DFT results

Q: What does r2SCAN give for MgAg5Ga2 [I4/mmm]?
A: The hull distance is 39 meV/atom, the cohesive energy (E_coh) is 2.75 eV/atom, the N(E_F) is 0.30 per eV per atom, the γ_band is 5.60 mJ/(mol K²) and the density is 8.53 g/cc.